First-principles data

CrNi9Zn2 in P4/mmm by r2SCAN meta-GGA => μ_0M_s 0.086 T, spin polarization P at the Fermi energy -67 %